{"formula": "monoclinic LiRb2BS3", "sg": "No. 5", "xc": "r2SCAN+rVV10", "conduction-band effective mass [m₀]": 2.60}
{"formula": "trigonal NpAgNaCl6", "sg": "No. 163", "xc": "r2SCAN+rVV10", "μ_Np [μB]": 2.88}
{"formula": "trigonal NbLiCsF6", "sg": "No. 149", "xc": "r²SCAN", "electron effective mass mn* (density of states) [m₀]": 19, "NC (300 K) [per cm³]": 2e+21, "energy separation to the next conduction band of the same spin [eV]": 0.00, "energy of the opposite-spin conduction band minimum above the CBM [eV]": 0.46, "hole density-of-states effective mass [m₀]": 26, "effective density of states for holes at T = 300 K [per cm³]": 3.4e+21}
{"formula": "LaYS3", "sg": "Pnma", "xc": "r2SCAN+rVV10", "avg. Bader charge (La) [e]": 1.96, "avg. Bader charge (Y) [e]": 2.02, "avg. Bader charge (S) [e]": -1.33}
{"formula": "tetragonal AgRaSF", "sg": "No. 129", "case": "substitutional Zn impurity at the Ag site (Zn_Ag), 1 out of 8", "xc": "r²SCAN", "substitution energy E_sub [eV]": 0.65}
{"formula": "Pt substituting for Ti at the TiN(111)/4H-SiC(0001) interface", "case": "at a coverage of 3.05 × 10¹⁴ atoms cm⁻²", "xc": "r²SCAN", "remark": "the contact is strongly strained; a lone dopant may differ; an idealized interface; this method failed its lab check on Si and Ge", "energy to transfer the dopant from the TiN interior to the interface [eV]": -0.10}
{"formula": "monoclinic C12H12O6P2", "sg": "No. 14", "xc": "r2SCAN+rVV10", "energy above the ground-state hull [meV atom⁻¹]": 107, "cohesive energy of the solid [eV/atom]": 5.12, "mass density [g cm⁻³]": 1.78}
{"formula": "orthorhombic titanium dioxide (TiO2)", "sg": "No. 62", "lab value": "TiO2 (phase not stated): band gap 3.0 eV (298 K)", "xc": "r²SCAN", "r2SCAN Eg w/o SOC [eV]": 3.21}
{"formula": "tetragonal Ru2CoScC", "sg": "No. 123", "xc": "r²SCAN", "mean atoms-in-molecules (AIM) basin volume for Sc [Å3]": 9.7, "mean atoms-in-molecules (AIM) basin volume for Co [Å3]": 11.8, "mean atoms-in-molecules (AIM) basin volume for Ru [Å3]": 16.9, "mean atoms-in-molecules (AIM) basin volume for C [Å3]": 7.9}
{"formula": "orthorhombic PdRu6V5", "sg": "No. 71", "xc": "r2SCAN with spin–orbit coupling", "magnetic anisotropy constant K [MJ/m³]": 0.077, "magnetocrystalline anisotropy energy [meV per magnetic atom]": 0.020, "spin magnetisation [T]": 0.11}
{"formula": "chalcopyrite MgSiP2", "sg": "I-42d", "case": "Al on Mg's site", "xc": "HSE06", "remark": "further charges may be stable", "transition level ε(1+/0) measured from the VBM [eV]": 1.95, "donor ionization energy (1+/0) [eV]": 0.05}
{"formula": "monoclinic Ba2P7Cl(010)", "sg": "No. 11", "case": "terminated by a half-occupied layer of P over P, Ba2P3Cl, P, 2 P and P", "xc": "r2SCAN+rVV10", "specific surface energy [J/m²]": 0.44}